DFT results

With r2SCAN+SOC, we obtain for holes in Mg2CdTeSe2 [Cmc21] a maximum S²σ/τ at 300 K of 7.2 ×10¹⁰ W/(m K² s), a maximum S²σ/τ at 600 K of 15 ×10¹⁰ W/(m K² s) and a maximum S²σ/τ at 900 K of 20 ×10¹⁰ W/(m K² s).
With HSE06+SOC, we obtain for electrons in Bi3AsTe3 [P21/m] a peak relaxation-time-normalized power factor at 300 K with S at least 100 μV K⁻¹ in absolute value of 12 ×10¹⁰ W/(m K² s).
With r2SCAN+SOC, we obtain for electron carriers in Cu$_2$Ga$_2$SeS$_3$ [C2, No. 5] a maximum S²σ/τ at 300 K of 1.5 ×10¹⁰ W/(m K² s), a maximum S²σ/τ at 600 K of 4.1 ×10¹⁰ W/(m K² s) and a maximum S²σ/τ at 900 K of 7.7 ×10¹⁰ W/(m K² s).
With r2SCAN+SOC, we obtain for electron carriers in Hg$_5$Se$_4$S [R3m, No. 160] (remark: The undoped crystal's own electrons and holes change the coefficient by 10 μV/K or more up to 10¹⁸ per cm³ at 300 K, up to 10¹⁹ at 600 K and up to 10¹⁹ at 900 K, and the second set's often at heavier doping and lower temperature too. Those values hang on the overlap, and on giving electrons and holes the same relaxation time. r2SCAN can close a real gap) a maximum S²σ/τ at 300 K of 1.3 ×10¹⁰ W/(m K² s), a maximum S²σ/τ at 600 K of 3.2 ×10¹⁰ W/(m K² s) and a maximum S²σ/τ at 900 K of 5.2 ×10¹⁰ W/(m K² s).
Calculations on positive charge carriers (holes) in BaCaMgTe$_3$ [Cmcm, No. 63] with HSE06+SOC yield a maximum S²σ/τ at 300 K of 5.5 ×10¹⁰ W/(m K² s), a maximum S²σ/τ at 600 K of 16 ×10¹⁰ W/(m K² s) and a maximum S²σ/τ at 900 K of 26 ×10¹⁰ W/(m K² s).
With HSE06+SOC, we obtain for electron carriers in chloromagnesite (magnesium chloride) a maximum S²σ/τ at 300 K of 2.5 ×10¹⁰ W/(m K² s), a maximum S²σ/τ at 600 K of 7.1 ×10¹⁰ W/(m K² s) and a maximum S²σ/τ at 900 K of 13 ×10¹⁰ W/(m K² s).
With r2SCAN+SOC, we obtain for positive charge carriers (holes) in anticotunnite sodium sulfide a maximum S²σ/τ at 300 K of 20 ×10¹⁰ W/(m K² s), a maximum S²σ/τ at 600 K of 44 ×10¹⁰ W/(m K² s) and a maximum S²σ/τ at 900 K of 56 ×10¹⁰ W/(m K² s).
Calculations on holes in Be3N2 [Ia-3] with HSE06+SOC yield a maximum S²σ/τ at 300 K of 23 ×10¹⁰ W/(m K² s), a maximum S²σ/τ at 600 K of 58 ×10¹⁰ W/(m K² s) and a maximum S²σ/τ at 900 K of 90 ×10¹⁰ W/(m K² s).
Calculations on positive charge carriers (holes) in BiInTe [Pnma, No. 62] with HSE06+SOC yield a maximum S²σ/τ at 300 K of 6.3 ×10¹⁰ W/(m K² s), a maximum S²σ/τ at 600 K of 16 ×10¹⁰ W/(m K² s) and a maximum S²σ/τ at 900 K of 24 ×10¹⁰ W/(m K² s).
With r2SCAN+SOC, we obtain for electrons in ZnInGaSe4 [I-4] a maximum S²σ/τ at 300 K of 1.5 ×10¹⁰ W/(m K² s), a maximum S²σ/τ at 600 K of 4.1 ×10¹⁰ W/(m K² s) and a maximum S²σ/τ at 900 K of 8.4 ×10¹⁰ W/(m K² s).
Calculations on electron carriers in BaMg$_5$Si$_3$ [Cmcm, No. 63] with r2SCAN+SOC (remark: The undoped crystal's own electrons and holes change the coefficient by 10 μV/K or more up to 10¹⁹ per cm³ at 300 K, up to 10²⁰ at 600 K and up to 10²⁰ at 900 K, and the second set's often at heavier doping and lower temperature too. Those values, of which some even have their sign reversed, hang on the overlap, and on giving electrons and holes the same relaxation time. r2SCAN can close a real gap. HSE06 gives these bands a gap of 0.07 eV) yield a peak relaxation-time-normalized power factor at 300 K with S at least 100 μV K⁻¹ in absolute value of 9.2 ×10¹⁰ W/(m K² s) and a peak relaxation-time-normalized power factor at 900 K with S at least 100 μV K⁻¹ in absolute value of 40 ×10¹⁰ W/(m K² s).
With r2SCAN+SOC, we obtain for positive charge carriers (holes) in BaBi$_2$O$_5$ [Cmcm, No. 63] (remark: The undoped crystal's own electrons and holes change the coefficient by 10 μV/K or more up to 10²⁰ per cm³ at 300 K, up to 10²¹ at 600 K and up to 10²¹ at 900 K, and the second set's often at heavier doping and lower temperature too. Those values, of which some even have their sign reversed, hang on the overlap, and on giving electrons and holes the same relaxation time. r2SCAN can close a real gap. HSE06 gives these bands no gap) a maximum S²σ/τ at 300 K of 15 ×10¹⁰ W/(m K² s), a maximum S²σ/τ at 600 K of 31 ×10¹⁰ W/(m K² s) and a maximum S²σ/τ at 900 K of 29 ×10¹⁰ W/(m K² s).